intermetallic TmRuZn (Imma, no. 74) by r2SCAN (remark: 4f moments left out) → maximum on-site magnetic moment 0.56 Bohr magnetons, μ0M 0.11 T, spin polarization ratio at the Fermi energy (absolute value) 9 %, FM stabilisation energy against the most favourable competing order 8 meV per magnetic atom
ZnMn2N3 (zinc manganese nitride) (Immm, no. 71) by r2SCAN → maximum on-site magnetic moment 3.00 Bohr magnetons, μ0M 0.00 T, spin polarization ratio at the Fermi energy (absolute value) 0.00 %, FM stabilisation energy against the most favourable competing order -45.9 meV per magnetic atom
NaMn5Ir4As (sodium manganese iridium arsenide) (P4/nmm, no. 129) by r2SCAN → maximum on-site magnetic moment 3.53 Bohr magnetons, μ0M 0.00 T, spin polarization ratio at the Fermi energy (absolute value) 0.00 %, FM stabilisation energy against the most favourable competing order -249 meV per magnetic atom
MnTiN2 (manganese titanium nitride) (P4/mmm, no. 123) by r2SCAN → maximum on-site magnetic moment 3.47 Bohr magnetons, μ0M 0.00 T, spin polarization ratio at the Fermi energy (absolute value) 0.00 %, FM stabilisation energy against the most favourable competing order -98 meV per magnetic atom